Simulation summary

HSE06 gives Se on O's site in amorphous HfO2 (remark: this method missed its lab check; a learned potential made the glass) a standard deviation over sites of the vertical level above valence band (charge +2 to +1) of 0.30 eV, a standard deviation over sites of the vertical level above valence band (charge +1 to +2) of 0.27 eV, a standard deviation over sites of the vertical level above valence band (charge +1 to 0) of 0.24 eV, a standard deviation over sites of the vertical level above valence band (charge 0 to +1) of 0.21 eV and a standard deviation over sites of the vertical level above valence band (charge -1 to 0) of 0.55 eV. HSE06 gives an Alᵢ center in amorphous Al₄₀O₆₀ (remark: this method missed its lab check; a learned potential made the glass) a standard deviation over sites of the vertical level above valence band (charge +2 to +3) of 0.38 eV and a standard deviation over sites of the vertical level above valence band (charge +1 to +2) of 0.32 eV. HSE06 gives a Feᵢ center in amorphous Zr₃₃.₃₃O₆₆.₆₇ (remark: this method missed its lab check; a learned potential made the glass) a standard deviation over sites of the vertical level above valence band (charge +4 to +3) of 0.26 eV, a standard deviation over sites of the vertical level above valence band (charge +3 to +2) of 0.32 eV, a standard deviation over sites of the vertical level above valence band (charge +2 to +3) of 0.33 eV, a standard deviation over sites of the vertical level above valence band (charge +2 to +1) of 0.06 eV, a standard deviation over sites of the vertical level above valence band (charge +1 to +2) of 0.12 eV and a standard deviation over sites of the vertical level above valence band (charge 0 to +1) of 0.08 eV. HSE06 gives a H_O center in amorphous La₁₈.₁₈Si₁₈.₁₈O₆₃.₆₄ (remark: this method missed its lab check; a learned potential made the glass) a standard deviation over sites of the vertical level above valence band (charge 0 to +1) of 0.63 eV, a standard deviation over sites of the vertical level above valence band (charge 0 to -1) of 0.31 eV and a standard deviation over sites of the vertical level above valence band (charge -1 to 0) of 0.21 eV. HSE06 gives a Cuᵢ center in amorphous Si₄₀N₄₀O₂₀ (remark: this method missed its lab check in oxides; a learned potential made the glass; only 2 of 6 sites gave a value) a standard deviation over sites of the vertical level above valence band (charge +1 to +2) of 0.26 eV.